Compound & Symmetry & Case & Functional & Remark & Result \\
\hline
cubic Sr$_4$Bi$_6$O$_{19}$ & I23 & electrons as charge carriers & r2SCAN + spin-orbit coupling & The undoped crystal's own electrons and holes change the coefficient by 10 μV/K or more up to 10¹⁹ per cm³ at 900 K, and the second set's often at heavier doping and lower temperature too. Those values hang on the gap, and on giving electrons and holes the same relaxation time. r2SCAN usually makes a gap too narrow. HSE06 gives these bands a gap of 1.57 eV & Seebeck coefficient at room temperature and a carrier concentration of 1e+18 cm⁻³ -371 μV K⁻¹; Seebeck coefficient at room temperature and a carrier concentration of 1e+19 cm⁻³ -184 μV K⁻¹; Seebeck coefficient at room temperature and a carrier concentration of 1e+20 cm⁻³ -55 μV K⁻¹ \\
monoclinic Zn$_2$InAsO$_6$ & C2/c & hole transport & HSE06 + spin-orbit coupling & - & Seebeck coefficient at room temperature and a carrier concentration of 1e+18 cm⁻³ 653 μV K⁻¹; Seebeck coefficient at room temperature and a carrier concentration of 1e+19 cm⁻³ 457 μV K⁻¹; Seebeck coefficient at room temperature and a carrier concentration of 1e+20 cm⁻³ 280 μV K⁻¹; Seebeck coefficient at room temperature and a carrier concentration of 1e+21 cm⁻³ 164 μV K⁻¹ \\
hexagonal PbNb$_3$S$_6$ & P6$_3$/mcm & electrons as charge carriers & HSE06 + spin-orbit coupling & - & Seebeck coefficient at room temperature and a carrier concentration of 1e+18 cm⁻³ 12 μV K⁻¹; Seebeck coefficient at room temperature and a carrier concentration of 1e+19 cm⁻³ 12 μV K⁻¹; Seebeck coefficient at room temperature and a carrier concentration of 1e+20 cm⁻³ 12 μV K⁻¹; Seebeck coefficient at room temperature and a carrier concentration of 1e+21 cm⁻³ 16 μV K⁻¹ \\
In2Si2O7 & Fd-3m & holes & HSE06 + spin-orbit coupling & - & Seebeck coefficient at room temperature and a carrier concentration of 1e+18 cm⁻³ 771 μV K⁻¹; Seebeck coefficient at room temperature and a carrier concentration of 1e+19 cm⁻³ 572 μV K⁻¹; Seebeck coefficient at room temperature and a carrier concentration of 1e+20 cm⁻³ 375 μV K⁻¹; Seebeck coefficient at room temperature and a carrier concentration of 1e+21 cm⁻³ 185 μV K⁻¹ \\
orthorhombic ZrPdGe & Pnma & electrons as charge carriers & HSE06 + spin-orbit coupling & - & Seebeck coefficient at room temperature and a carrier concentration of 1e+18 cm⁻³ -16 μV K⁻¹; Seebeck coefficient at room temperature and a carrier concentration of 1e+19 cm⁻³ -18 μV K⁻¹; Seebeck coefficient at room temperature and a carrier concentration of 1e+20 cm⁻³ -30 μV K⁻¹; Seebeck coefficient at room temperature and a carrier concentration of 1e+21 cm⁻³ -21 μV K⁻¹ \\
TaON & C2/m & electrons & r2SCAN + spin-orbit coupling & - & Seebeck coefficient at room temperature and a carrier concentration of 1e+18 cm⁻³ -617 μV K⁻¹; Seebeck coefficient at room temperature and a carrier concentration of 1e+19 cm⁻³ -420 μV K⁻¹; Seebeck coefficient at room temperature and a carrier concentration of 1e+20 cm⁻³ -226 μV K⁻¹; Seebeck coefficient at room temperature and a carrier concentration of 1e+21 cm⁻³ -67 μV K⁻¹ \\
monoclinic CaPd$_2$F$_6$ & C2/c & hole transport & r2SCAN + spin-orbit coupling & The undoped crystal's own electrons and holes change the coefficient by 10 μV/K or more up to 10¹⁹ per cm³ at 900 K, and the second set's often at heavier doping and lower temperature too. Those values hang on the gap, and on giving electrons and holes the same relaxation time. r2SCAN usually makes a gap too narrow. HSE06 gives these bands a gap of 2.71 eV & Seebeck coefficient at room temperature and a carrier concentration of 1e+18 cm⁻³ 672 μV K⁻¹; Seebeck coefficient at room temperature and a carrier concentration of 1e+19 cm⁻³ 474 μV K⁻¹; Seebeck coefficient at room temperature and a carrier concentration of 1e+20 cm⁻³ 276 μV K⁻¹; Seebeck coefficient at room temperature and a carrier concentration of 1e+21 cm⁻³ 85 μV K⁻¹ \\
defect chalcopyrite CdAl2Se4 & I-4 & electrons & r2SCAN + spin-orbit coupling & - & Seebeck coefficient at room temperature and a carrier concentration of 1e+18 cm⁻³ -302 μV K⁻¹; Seebeck coefficient at room temperature and a carrier concentration of 1e+19 cm⁻³ -128 μV K⁻¹; Seebeck coefficient at room temperature and a carrier concentration of 1e+20 cm⁻³ -34 μV K⁻¹ \\
Cs2SiP2 & Ibam & electrons & HSE06 + spin-orbit coupling & - & Seebeck coefficient at room temperature and a carrier concentration of 1e+18 cm⁻³ -605 μV K⁻¹; Seebeck coefficient at room temperature and a carrier concentration of 1e+19 cm⁻³ -407 μV K⁻¹; Seebeck coefficient at room temperature and a carrier concentration of 1e+20 cm⁻³ -216 μV K⁻¹; Seebeck coefficient at room temperature and a carrier concentration of 1e+21 cm⁻³ -70 μV K⁻¹ \\
orthorhombic CaZn$_3$O$_4$ & Amm2 & electrons as charge carriers & HSE06 + spin-orbit coupling & - & Seebeck coefficient at room temperature and a carrier concentration of 1e+18 cm⁻³ -333 μV K⁻¹; Seebeck coefficient at room temperature and a carrier concentration of 1e+19 cm⁻³ -152 μV K⁻¹; Seebeck coefficient at room temperature and a carrier concentration of 1e+20 cm⁻³ -41 μV K⁻¹ \\
rhombohedral CaBi$_2$HfO$_6$ & R3 & hole transport & r2SCAN + spin-orbit coupling & The holes are so heavy that they may hop rather than move in bands, which the calculation assumes & Seebeck coefficient at room temperature and a carrier concentration of 1e+18 cm⁻³ 784 μV K⁻¹; Seebeck coefficient at room temperature and a carrier concentration of 1e+19 cm⁻³ 586 μV K⁻¹; Seebeck coefficient at room temperature and a carrier concentration of 1e+20 cm⁻³ 388 μV K⁻¹; Seebeck coefficient at room temperature and a carrier concentration of 1e+21 cm⁻³ 191 μV K⁻¹ \\
hexagonal scandium oxysulphide (Sc$_2$O$_2$S) & P6$_3$/mmc & hole transport & r2SCAN + spin-orbit coupling & - & Seebeck coefficient at room temperature and a carrier concentration of 1e+18 cm⁻³ 570 μV K⁻¹; Seebeck coefficient at room temperature and a carrier concentration of 1e+19 cm⁻³ 374 μV K⁻¹; Seebeck coefficient at room temperature and a carrier concentration of 1e+20 cm⁻³ 198 μV K⁻¹; Seebeck coefficient at room temperature and a carrier concentration of 1e+21 cm⁻³ 64 μV K⁻¹ \\